Simulation summary

According to GGA-PBE, monoclinic Al2TaVO8 (P2) has a volume of the unit cell (12 atoms) of 118.2 Å³ and a volume per atom of 9.848 Å³. At the GGA-PBEsol level, tetragonal CaPdGa2Ge (I4mm) shows a volume of the unit cell (10 atoms) of 188.3 Å³. According to DFT-LDA, trigonal MgZnO2 (P3m1) has a unit cell volume (4 atoms) of 46.52 Å³. At the HSE level, C54 TiSi2 (Fddd) shows a unit-cell volume (24 atoms) of 332.9 Å³ and a volume per atom of 13.87 Å³. At the r²SCAN level, ZrTa3C4 (C2/m) shows a unit cell volume (Z = 2) of 184.9 Å³. According to GGA-PBEsol, TaPdNi2 (P4/mmm) has a unit cell volume of 52.18 Å³, a number of atoms in the cell of 4 and a volume per atom of 13.04 Å³. According to PET-OMat-S (machine-learned potential), triclinic Zn3Cd2HgS6 (P1) has a cell volume V of 277.3 Å³ and a number of atoms in the cell of 12. At the GGA-PBEsol level, Mg2SiO4 (P-3m1) shows a volume of the unit cell (Z = 2) of 146.7 Å³.